{"compound": "InFe6Sc12", "space_group": "No. 204", "method": "r2SCAN", "mean Bader basin volume (Sc) [Å³]": 14.6, "mean Bader basin volume (Fe) [Å³]": 26.2, "mean Bader basin volume (In) [Å³]": 42.7}
{"compound": "Ag2PO4", "space_group": "No. 11", "method": "r2SCAN", "mean Bader basin volume (Ag) [Å³]": 19.4, "mean Bader basin volume (P) [Å³]": 2.8, "mean Bader basin volume (O) [Å³]": 14.9}